Calculated properties

Q: What does r2SCAN+rVV10 give for As5GaSn3 (#160)?
A: The cell volume V (hexagonal axes) is 1392 Å³, the number of formula units Z is 6 and the volume per atom is 25.77 Å³.

Q: What does DFT-r2SCAN give for Na2LiGaP2 (Ibam)?
A: The unit cell volume (Z = 4) is 459.4 Å³.

Task: estimate the DFT-r2SCAN result for Ag3LaPt2 (#191).
Answer: volume of the unit cell 119.4 Å³ and number of formula units Z 1

Task: estimate the r2SCAN+rVV10 result for Cl3Fe (#2).
Answer: unit cell volume (16 atoms) 362.1 Å³ and volume per atom 22.63 Å³